DFT results

compound & symmetry & case & method & γ [mJ/(mol K²)] & observed \\
\hline
Cr$_3$Co & Pm-3n, #223 & - & PBEsol+DMFT & 27.140 & - \\
CuPSe & Pmn2$_1$, #31 & - & PBEsol+DMFT & 2.475 & - \\
Fe2CrCSn & P4/mmm & - & PBEsol+DMFT & 102.85 & - \\
NiTa2Se6 & C2/m & at 2 GPa & PBEsol+DMFT & 4.284 & - \\
Co$_3$Ni & P-6m2, #187 & (0001)-plane biaxial strain: -0.5% & PBEsol+DMFT & 55.16 & - \\
Nb$_3$CuN & Pm-3m, #221 & - & PBEsol+DMFT & 12.620 & - \\
Y$_2$TiPd$_6$ & P6/mmm, #191 & with the lattice vectors of Y$_2$TiCu$_6$ & PBEsol+DMFT & 20.601 & - \\
HfFeGe & P4/nmm, #129 & (001) slab, 12.4-Å-thick slab & PBEsol+DMFT & 2.982 & - \\
YTi3N4 & P63/mmc & - & PBEsol+DMFT & 8.880 & - \\
Zr$_{10}$CrW & P-1, #2 & (001)-plane biaxial strain: -0.8% & PBEsol+DMFT & 42.97 & - \\
ZnNiPd$_6$ & P4/mmm, #123 & - & PBEsol+DMFT & 22.760 & - \\
L12 Fe3Al & Pm-3m & - & PBEsol+DMFT & 115.76 & - \\
MoCo2Ni & I-4m2 & - & PBEsol+DMFT & 20.732 & - \\
ZrRuAuZn & I-4m2, #119 & - & PBEsol+DMFT & 3.728 & - \\
Ni$_3$Bi$_2$Te$_2$ & - & (001)-oriented slab, around 12 Å in thickness, indices relative to the ordered structure's axes, outermost Bi exchanged for P & PBEsol+DMFT & 15.442 & - \\
FeSi & Pm-3m, #221 & - & PBEsol+DMFT & 1.964 & FeSi (cubic, P213): Sommerfeld coefficient 5.1 mJ/(mol K²) (linear term below 0.1 K, from defect-induced carriers) \\